Computed values

When a missing Ti atom in 1T-titanium disulphide (P$\bar{3}$m1, No. 164) (under the most favorable growth conditions for the defect) is calculated with r2SCAN+rVV10 with HSE06 band edges, the defect formation energy ΔH$_{D}$,q (q = +2, E$_{F}$ = E$_{V}$) is 2.12 eV, the defect formation energy ΔH$_{D}$,q (q = +1, E$_{F}$ = E$_{V}$) is 2.67 eV, the defect formation energy ΔH$_{D}$,q (q = 0, E$_{F}$ = E$_{V}$) is 2.01 eV, the defect formation energy ΔH$_{D}$,q (q = -1, E$_{F}$ = E$_{V}$) is 2.90 eV and the defect formation energy ΔH$_{D}$,q (q = -3, E$_{F}$ = E$_{V}$) is 4.25 eV. We ran HSE06+D3 on ZrAs$_{2}$O$_{6}$F$_{2}$ (P$\bar{3}$m1, No. 164) (under uniaxial strain of -2.4% in the [0001] direction) and found that its average lateral strain is 0.185 %. We ran LDA on ScPt$_{5}$Sb (P4/mmm, No. 123) and found that its density of states N(E) averaged over approximately E$_{F}$ ± 0.2 eV is 0.172 states/eV per atom. We ran PBEsol+DMFT on Zr$_{3}$VC$_{2}$N$_{2}$ (R$\bar{3}$m, No. 166) (remark: not the ground state) and found that its largest long-lived d-shell local moment in the paramagnetic state is 1.760 μB, its maximum equal-time d-shell moment is 2.279 μB and its ratio of the quasiparticle effective mass to the band mass is 3.509.